Computed values

Formula	Space group	Functional	Result
LaMgIn2	Fm-3m, #225	r2SCAN meta-GGA	formation energy from the elements -0.4 eV/atom
InGaAsP	R3m, #160	r²SCAN+rVV10	shear modulus μ 38 GPa; Young's modulus (Y) 97 GPa